Computed values

[r2SCAN] tin monoxide (space group Pmn21): slope of the CB edge energy vs. temperature at T = 300 K in a fixed cell = -0.33 meV/K, zero-point renormalization of the conduction band minimum at fixed lattice parameters = -72 meV, fixed-lattice ΔE_CBM(300 K) = -145 meV
[r2SCAN] wolframite-type zinc tungstate: slope of the CB edge energy vs. temperature at T = 300 K in a fixed cell = -0.14 meV/K, zero-point renormalization of the conduction band minimum at fixed lattice parameters = -172 meV, fixed-lattice ΔE_CBM(300 K) = -194 meV